Compound	Symmetry	Functional	Result
KYP2O7	P21/c	r2SCAN	√⟨u²⟩ per Cartesian component for K at 0 K 0.072 Å; √⟨u²⟩ per Cartesian component for Y at 0 K 0.038 Å; √⟨u²⟩ per Cartesian component for P at 0 K 0.044 Å; √⟨u²⟩ per Cartesian component for O at 0 K 0.066 Å
MnScGaS4	Pnma	r2SCAN	√⟨u²⟩ per Cartesian component for Mn at 0 K 0.053 Å; √⟨u²⟩ per Cartesian component for Sc at 0 K 0.048 Å; √⟨u²⟩ per Cartesian component for Ga at 0 K 0.044 Å; √⟨u²⟩ per Cartesian component for S at 0 K 0.052 Å